Simulation summary

formula & symmetry & method & energy above the convex hull [meV per atom] & energy of cohesion [eV per atom] & density [g/cc] \\
\hline
Rb2(PF6)F2 & C2/m & DFT (r2SCAN) & 62 & 3.78 & 2.96 \\